Computed values

crystal	space group	functional	remark	formation energy [eV/atom]
TaWNb2S8	P3m1	DFT (r2SCAN)	doubtful: it includes the strain energy of another functional's geometry	-1.13
Nb5CrN6	C2/m	hybrid DFT (HSE06)	not the ground state	-0.99
LiTi2Ta6Nb10C15S6	P31m	DFT (r2SCAN)	-	-0.86
monoclinic Zn2Si2SbAs3	C2	hybrid DFT (HSE06)	-	-0.19
rhombohedral IrCa3O6	R-3	DFT (r2SCAN)	-	-2.36
tetragonal NbHf4ScSi4	P4/m	DFT (r2SCAN)	-	-0.82
orthorhombic SnCdCu2SeTe3	Ama2	DFT (r2SCAN)	-	-0.31
orthorhombic Zn5Mg7Y	Imm2	DFT (r2SCAN)	-	-0.16